Calculations on Cs4K2(O2)3 (Immm) with r2SCAN meta-GGA yield a unit cell volume (Z = 2) of 569.8 Å³ and a volume per atom of 23.74 Å³.
With PBEsol+D3(BJ), we obtain for barium metal (Ba) (Im-3m) a unit cell volume (2 atoms) of 106.4 Å³ and a volume per atom of 53.19 Å³.
Calculations on Ir7Sn (Fm-3m) with revTPSS yield a volume of the unit cell (32 atoms) of 468.5 Å³.
Calculations on Ra4RhI4 (C2/m) with r²SCAN+rVV10 yield a unit cell volume of 854.5 Å³, a number of atoms in the cell of 18 and a volume per atom of 47.47 Å³.
Calculations on Ti4Ga3 (P6/mmm) with rMS-RPBEl yield a unit cell volume (Z = 1) of 110.8 Å³.
Calculations on Fe3CoPdNi (Amm2) with DFT (PBEsol) yield a unit-cell volume of 139.5 Å³ and a number of formula units Z of 2.
With DFT (PBE), we obtain for TiMoNb3Ru5 (Pm) a unit-cell volume (10 atoms) of 155.1 Å³.
Calculations on Au4InSn2Sb (I4/mmm) with r²SCAN+rVV10 yield a unit-cell volume of 361.4 Å³ and a number of formula units Z of 2.
Calculations on 1T-PtS2 (P-3m1) with GFN1-xTB (tight binding) (remark: doubtful: it relaxed to a cell whose proportions differ from the given one's by over 8%) yield a conventional cell volume (Z = 1) of 48.35 Å³.
Calculations on Sc3Pt2Al (Immm) with DFT (PBEsol) yield a cell volume V of 221.7 Å³, a number of formula units Z of 2 and a volume per atom of 18.48 Å³.
Calculations on rutile hafnium dioxide with DFT (PBEsol) yield a conventional cell volume of 74.39 Å³, a number of atoms in the cell of 6 and a volume per atom of 12.40 Å³.
With r2SCAN meta-GGA, we obtain for SrCaNi (Cmcm) a volume of the unit cell of 383.5 Å³ and a number of atoms in the cell of 12.
Calculations on Ni9Zn2Al (P4/mmm) with r2SCAN meta-GGA yield a conventional cell volume (12 atoms) of 132.0 Å³.
With DFT (PBEsol), we obtain for niobium monoarsenide (NbAs) (I4_1md) a conventional cell volume of 137.2 Å³, a number of atoms in the cell of 8 and a volume per atom of 17.14 Å³.
Calculations on Ti3Si (Pm-3m) with MS-B86bl yield a cell volume V (Z = 1) of 62.81 Å³.
With r2SCAN meta-GGA, we obtain for TiRuIrAl (P4mm) a volume of the conventional unit cell (Z = 1) of 56.17 Å³.
With r2SCAN meta-GGA, we obtain for Ba2CuF6 (Cmce) a unit cell volume (Z = 4) of 545.4 Å³.
With r²SCAN+rVV10, we obtain for PbSi2O6 (P4_2/mnm) a unit cell volume (Z = 2) of 171.9 Å³ and a volume per atom of 9.550 Å³.
Calculations on Mg2PdAl (P6_3/mmc) with r2SCAN meta-GGA yield a unit cell volume (8 atoms) of 143.9 Å³.
Calculations on thionyl difluoride (SOF2) (P1) with HSE06+D3(BJ) yield a unit cell volume of 71.48 Å³ and a number of formula units Z of 1.
Calculations on MnP-type platinum monosilicide with r2SCAN meta-GGA yield a cell volume of 120.7 Å³, a number of atoms in the cell of 8 and a volume per atom of 15.08 Å³.
Calculations on LiAl3Sb2Te2 (P-4m2) with r²SCAN+rVV10 yield a volume of the conventional unit cell (8 atoms) of 234.7 Å³.
Calculations on ZnNi3S4 (Pmn2_1) with r²SCAN+rVV10 yield a volume of the unit cell (Z = 8) of 972.2 Å³.
Calculations on InAl5P2Sb4 (Cm) with DFT (PBEsol) yield a volume of the unit cell (24 atoms) of 645.5 Å³.